DFT results

- P-4m2 Si3Ge(110) [diamond structure (100)] on I-42d ZnSiAs2(100), fit 2: r²SCAN+rVV10 with HSE06 band edges (remark: not checked against measurements) VBO (Si$_{3}$Ge relative to ZnSiAs$_{2}$) -0.06 eV, CBO (Si$_{3}$Ge relative to ZnSiAs$_{2}$) -0.93 eV
- Rb$_{2}$PtS$_{2}$(011)/hexagonal MoTe$_{2}$(0001) junction: r²SCAN+rVV10 with HSE06 band edges VBO (Rb$_{2}$PtS$_{2}$ relative to MoTe$_{2}$) 0.411 eV, CBO (Rb$_{2}$PtS$_{2}$ relative to MoTe$_{2}$) 1.61 eV
- R-3 MnTiO3(01-12) on Pnnm FeP2(001): r²SCAN+rVV10 with HSE06 band edges VBO (MnTiO$_{3}$ relative to FeP$_{2}$) -1.29 eV, CBO (MnTiO$_{3}$ relative to FeP$_{2}$) 0.45 eV
- Pca21 PtGeSe(010) on Fm-3m NiO(100): r²SCAN+rVV10 with HSE06 band edges VBO (PtGeSe relative to NiO) 0.51 eV, CBO (PtGeSe relative to NiO) -3.22 eV
- Pm-3m Na3OCl(100) on P-4m2 InGaSb2(001) [zincblende (100)]: r²SCAN+rVV10 with HSE06 band edges VBO (Na$_{3}$OCl relative to InGaSb$_{2}$) -2.33 eV, CBO (Na$_{3}$OCl relative to InGaSb$_{2}$) 1.22 eV
- ScAlN$_{2}$(110) [wurtzite (10-10)]/LaSF(001) junction: r²SCAN+rVV10 with HSE06 band edges VBO (ScAlN$_{2}$ relative to LaSF) 0.342 eV, CBO (ScAlN$_{2}$ relative to LaSF) 2.20 eV
- CaO(100)/cubic GeTe(100) junction: r²SCAN+rVV10 with HSE06 band edges VBO (CaO relative to GeTe) -1.45 eV, CBO (CaO relative to GeTe) 3.58 eV
- InGaO$_{3}$(0001)/Si(111) junction: r²SCAN+rVV10 with HSE06 band edges VBO (InGaO$_{3}$ relative to Si) -2.92 eV, CBO (InGaO$_{3}$ relative to Si) -0.74 eV